Calculated properties

formula, space group, method, E_form [eV atom⁻¹]
hexagonal ordered NiSe0.5S0.5, P-6m2, r²SCAN+rVV10, -0.42
rhombohedral ordered CdSe0.5Te0.5, R3m, r2SCAN meta-GGA, -0.64